Pt₄FeMo in C2/m, #12 | r2SCAN meta-GGA | bulk modulus B 260 GPa
YCuAl2 in Cmcm | r2SCAN meta-GGA | bulk modulus B 90 GPa
Hf₄C₂AsTe in P6̄m2, #187 | r2SCAN meta-GGA | bulk modulus B 165 GPa
ordered Mg₀.₅Cd₀.₂₅Zn₀.₂₅Te in R3m, #160 | DFT (PBEsol) | bulk modulus B 40 GPa
NbCu₃Te₃Se in R3m, #160 | r2SCAN+rVV10 | bulk modulus B 39 GPa
PdPtNi8 in P4/m | EAM (force field) | bulk modulus B 189 GPa
CuPdV₂ in P4/mmm, #123 | PET-OMat-S (machine-learned potential) | bulk modulus B 179 GPa
Sr2SnS3 in Immm | r2SCAN+rVV10 | bulk modulus B 56 GPa
ErNi2P2 in I4/mmm | r2SCAN+rVV10 | bulk modulus B 168 GPa
GaCu₂AgS₄ in Pmn2₁, #31 | r2SCAN meta-GGA | bulk modulus B 79 GPa
CdSr₂O₂Br₂ in C2/m, #12 | DFT (PBEsol) | bulk modulus B 44 GPa
In₂ScLa₈ in Immm, #71 | r2SCAN meta-GGA | bulk modulus B 35 GPa
Ho2Ni3Si5 in Ibam | r2SCAN meta-GGA | bulk modulus B 147 GPa
Sn₂MnLi₄Se₇ in Cc, #9 | r2SCAN+rVV10 | bulk modulus B 33 GPa
SnCs₂H₆ in P3̄m1, #164 | HSE06 hybrid DFT | bulk modulus B 13 GPa
AlTa₃C₄ in Pm3̄m, #221 | r2SCAN meta-GGA | bulk modulus B 311 GPa